- Y2CoIrGa in Imm2: DFT-r2SCAN electrons per atom (filled shells, Ga 4s) 1.2, band centre from the Fermi level (filled shells, Ga 4s) -6.87 eV, electrons per atom (filled shells, Ga 4p) 2.4, band centre from the Fermi level (filled shells, Ga 4p) -2.72 eV
- Li2AgCrF8 in Cmmm: r2SCAN+U electrons per atom (filled shells, Ag 4d) 9.3, band centre from the valence band top (filled shells, Ag 4d) -2.18 eV, electrons per atom (filled shells, Cr 3d) 3.7, band centre from the valence band top (filled shells, Cr 3d) -3.91 eV, electrons per atom (filled shells, F 2p) 5.6, band centre from the valence band top (filled shells, F 2p) -3.48 eV
- 6H-perovskite Ba3CaSb2O9: DFT-r2SCAN electrons per atom (filled shells, Ba 5p) 5.9, band centre from the valence band top (filled shells, Ba 5p) -10.56 eV, electrons per atom (filled shells, Sb 5s) 0.7, band centre from the valence band top (filled shells, Sb 5s) -7.09 eV, electrons per atom (filled shells, Sb 5p) 1.1, band centre from the valence band top (filled shells, Sb 5p) -3.75 eV
- ZrTiAs in I4/mmm: DFT-r2SCAN electrons per atom (filled shells, As 4p) 3.8, band centre from the Fermi level (filled shells, As 4p) -4.26 eV